Calculated properties

Formula; Symmetry; Theory; Static dielectric constant ε0
CsErSiS4; P212121; HSEsol; 9.0